| Crystal | Space group | Functional | Result |
|---|---|---|---|
| Cu3Rh2PtNi2 | Cm | r2SCAN meta-GGA | conventional cell volume 199.6 Å³; number of formula units Z 2; volume per atom 12.48 Å³ |
| tetragonal Ra$_2$PtO$_2$ | I4/mmm | r2SCAN meta-GGA | conventional cell volume (Z = 2) 220.4 Å³; volume per atom 22.04 Å³ |
| TiO$_2$-II | - | r2SCAN+rVV10 | conventional cell volume (Z = 4) 122.5 Å³ |
| Zn4SeS2Te | Cm | DFT (PBEsol) | conventional cell volume 353.0 Å³; number of formula units Z 2 |
| rhombohedral AgAsO$_3$ | R$\bar{3}$ | r2SCAN meta-GGA | conventional cell volume (hexagonal axes) 357.6 Å³; number of formula units Z 6 |
| orthorhombic LaTaO$_4$ | - | SevenNet-0 (machine-learned potential) | conventional cell volume 337.8 Å³; number of formula units Z 4 |
| orthorhombic ScSnH$_5$ | Immm | DFT (PBEsol) | conventional cell volume (Z = 2) 177.2 Å³; volume per atom 12.66 Å³ |
| rhombohedral VHfTaSe$_6$ | R3 | PBE+D3(BJ) | conventional cell volume (hexagonal axes) 582.6 Å³; number of atoms in the cell 27; volume per atom 21.58 Å³ |
| Cs3CoFeO5 | Cmcm | r2SCAN+U | conventional cell volume (40 atoms) 845.6 Å³ |
| KOs2O6 | P-1 | r2SCAN meta-GGA | conventional cell volume 222.5 Å³; number of atoms in the cell 18 |
| trigonal TaNbC | P3m1 | DFT (PBEsol) | conventional cell volume 41.15 Å³; number of atoms in the cell 3 |
| LaPdSnH2 | P63/mmc | r2SCAN+rVV10 | conventional cell volume 157.6 Å³; number of atoms in the cell 10; volume per atom 15.76 Å³ |
| orthorhombic K$_2$Li$_2$HfTe$_4$ | C222 | r2SCAN+D3(BJ)-ATM | conventional cell volume 604.2 Å³; number of atoms in the cell 18 |
| monoclinic GaBiS$_2$ | P2/c | DFT (PBEsol) | conventional cell volume 177.5 Å³; number of formula units Z 2 |
| monoclinic Hg$_4$Zn$_2$Se$_3$Te$_2$S | Cm | PET-MAD-S 1.6 (machine-learned potential) | conventional cell volume (48 atoms) 1368 Å³; volume per atom 28.50 Å³ |
| hexagonal Mn$_3$Fe$_3$Si$_2$B | P$\bar{6}$2m | r2SCAN meta-GGA | conventional cell volume 100.9 Å³; number of atoms in the cell 9 |
| tetragonal ZnAl$_2$Se$_4$ | P$\bar{4}$2m | r2SCAN meta-GGA | conventional cell volume 167.4 Å³; number of formula units Z 1 |
| Pb2MnO4 | P-421c | PBE0 | conventional cell volume (56 atoms) 854.0 Å³ |
| trigonal SnSbTeSeI | P321 | r2SCAN+rVV10 | conventional cell volume 2365 Å³; number of atoms in the cell 70 |
| tetragonal LuBi$_2$O$_4$Cl | P4/mmm | r2SCAN meta-GGA | conventional cell volume (8 atoms) 131.3 Å³ |
| monoclinic InAlTe$_2$ | Cm | SevenNet-l3i5 (machine-learned potential) | conventional cell volume 533.9 Å³; number of formula units Z 4 |
| FeCoAl2 | Fm-3m | DFT (PBE) | conventional cell volume 187.0 Å³; number of formula units Z 4 |
| hexagonal Hf$_2$Mn$_3$Fe | P6$_3$/mmc | r2SCAN meta-GGA | conventional cell volume 192.5 Å³; number of atoms in the cell 12 |
| cubic ScAg$_2$Zn | Fm$\bar{3}$m | HISS | conventional cell volume 284.3 Å³; number of atoms in the cell 16 |